Simulation summary

Q: What does DFT-LDA give for trigonal Pb1 Se2 Zn1 in P3m1?
A: The unit cell volume (12 atoms) is 273.4 Å³.

Q: What does SevenNet-l3i5 (machine-learned potential) give for rhombohedral As2 Li1 O6 Ru1 in R3 (remark: not the ground state; doubtful)?
A: The unit cell volume (hexagonal axes, 30 atoms) is 440.7 Å³.

Task: estimate the r2SCAN meta-GGA result for trigonal Be1 Ru2 in P-3m1.
Answer: unit cell volume 36.66 Å³ and number of atoms in the cell 3

Task: estimate the r2SCAN meta-GGA result for Sr2CoO4 in P21.
Answer: unit cell volume (14 atoms) 218.8 Å³

Task: estimate the PET-OMat-S (machine-learned potential) result for orthorhombic Ag2 Au9 Cu1 in Cmmm.
Answer: unit cell volume (24 atoms) 418.2 Å³ and volume per atom 17.43 Å³

Q: What does r2SCAN meta-GGA give for rhombohedral N2 Na1 Nb1 in R-3m?
A: The unit cell volume (hexagonal axes) is 142.9 Å³ and the number of atoms in the cell is 12.

Task: estimate the DFT (PBEsol) result for tetragonal magnesium acetylide in P4$_{2}$/mnm.
Answer: unit cell volume (Z = 2) 75.43 Å³ and volume per atom 12.57 Å³

Task: estimate the r2SCAN+U result for monoclinic Hf2 O6 Ti1 in C2/c.
Answer: unit cell volume 392.0 Å³ and number of atoms in the cell 36

Task: estimate the r2SCAN meta-GGA result for orthorhombic Cu14 Pd1 Si1 in Amm2.
Answer: unit cell volume 375.4 Å³ and number of formula units Z 2

Q: What does r2SCAN meta-GGA give for tetragonal Hf1 O4 Zn2 in P4$_{1}$22?
A: The unit cell volume is 327.9 Å³ and the number of formula units Z is 4.

Task: estimate the optB88-vdW result for trigonal O9 Ru1 Sr3 Ti1 Zr1 in P3m1.
Answer: unit cell volume (15 atoms) 194.0 Å³

Task: estimate the DFT (PBEsol) result for rhombohedral Cd2 Hg3 Te5 in R3m.
Answer: unit cell volume (hexagonal axes) 1031 Å³ and number of formula units Z 3

Task: estimate the r2SCAN meta-GGA result for La3Ga in P21/m.
Answer: unit cell volume 245.8 Å³, number of atoms in the cell 8 and volume per atom 30.72 Å³

Task: estimate the r2SCAN+rVV10 result for triclinic Cs1 Sb1 Se3 Te1 in P-1.
Answer: unit cell volume 420.4 Å³ and number of atoms in the cell 12

Task: estimate the r2SCAN+rVV10 result for TlMoTe in P63/mmc.
Answer: unit cell volume (18 atoms) 481.7 Å³ and volume per atom 26.76 Å³

Task: estimate the r2SCAN meta-GGA result for trigonal Al3 Cu4 Ni2 Pt1 in P3m1.
Answer: unit cell volume (Z = 1) 138.4 Å³

Task: estimate the SevenNet-l3i5 (machine-learned potential) result for cubic Ir1 Mg1 Ni1 Zr1 in F-43m.
Answer: unit cell volume 259.2 Å³, number of formula units Z 4 and volume per atom 16.20 Å³

Q: What does r2SCAN meta-GGA give for orthorhombic C4 Ge4 Pb1 Si6 Sn1 in Amm2?
A: The unit cell volume is 536.8 Å³ and the number of atoms in the cell is 32.

Task: estimate the r2SCAN+D3 result for hexagonal YAlO3 in P63/mmc.
Answer: unit cell volume 116.6 Å³ and number of formula units Z 2

Q: What does r2SCAN meta-GGA give for Ru2NiCuAl2 in P4mm?
A: The unit cell volume is 151.0 Å³ and the number of formula units Z is 2.

Q: What does DFT (PBEsol) give for rhombohedral Al2 Bi3 Cs3 Ga1 H3 in R3?
A: The unit cell volume (hexagonal axes, 36 atoms) is 1052 Å³.

Task: estimate the r2SCAN meta-GGA result for orthorhombic Cs3 Pb4 Tl1 in Cmcm.
Answer: unit cell volume (32 atoms) 1620 Å³

Task: estimate the r2SCAN+rVV10 result for tetragonal S3 Zn2 in I4$_{1}$/amd.
Answer: unit cell volume 3350 Å³, number of atoms in the cell 160 and volume per atom 20.94 Å³

Q: What does GFN1-xTB (tight binding) give for cubic As3 Ga4 P1 in P-43m?
A: The unit cell volume is 188.9 Å³ and the number of formula units Z is 1.